DFT results

Formula	Symmetry	System	Method	Remark	Net moment [μB/atom]	experimental value
hexagonal FeNi3	P6_3/mmc	-	DFT-r2SCAN	-	1.31	FeNi3 (Cu3Au type, Pm-3m): saturation moment per atom = 1.2 μB (ordered, approximate)
monoclinic Tm5S7	C2/m	-	DFT-r2SCAN	4f moments left out	0.00	-
Sc4As2O	I4/mmm	-	r²SCAN+rVV10	-	0.00	-
monoclinic Cu2CdGeTe2S2	C2	-	DFT-HSE06	-	0.00	-
tetragonal Sr2TiRuO6	P4/mmm	-	DFT-r2SCAN	-	0.20	-
triclinic La2Bi7O14	P1	-	DFT-r2SCAN	-	0.00	-
tetragonal Ba2Zn3Se5	I-4m2	-	DFT-r2SCAN	-	0.00	-
TiAgIn	C2/m	-	DFT-r2SCAN	-	0.36	-
CuCdPu2O8	Cmmm	-	DFT-r2SCAN	-	0.25	-
Co4Ge5	C2/m	-	DFT-r2SCAN	-	0.00	-
monoclinic SrCe2PuAs4	P2/m	-	r²SCAN+rVV10	-	0.53	-
hexagonal Ni2BiTe	P-6m2	-	DFT-PBEsol	-	0.00	-
orthorhombic Eu3AsSe2	Immm	-	r²SCAN+rVV10	-	3.33	-
monoclinic Co4Ni3Cu	P2/m	uniaxially strained by +2% along [010]	DFT-r2SCAN	-	1.18	-
Y2C electride	-	-	PBE+D3	-	0.13	-
MnO4	P2/m	spins alternating (010) planes	DFT (LDA)	-	0.00	-
Na2BaCoV2O8	P-3	-	r²SCAN+U	-	0.21	-
orthorhombic Fe14AlSn	Cmmm	-	DFT-HSE06	-	2.49	-
cubic ZnCo3N4	P-43m	-	DFT-r2SCAN	the magnetic order is undecided	0.00	-
KFe(SO4)2	C2/m	-	r²SCAN+U	-	0.00	-
monoclinic Mn6AlSi	C2/m	-	DFT-r2SCAN	the magnetic order is undecided	0.00	-
Mg2MnF6	P42/mnm	-	r²SCAN+U	the magnetic order is undecided	0.56	-
orthorhombic CoSiC4O4F3	Cmce	-	r²SCAN+U+rVV10	-	0.00	-
Ti5Mn4Au	P4/mmm	-	DFT-r2SCAN	-	0.22	-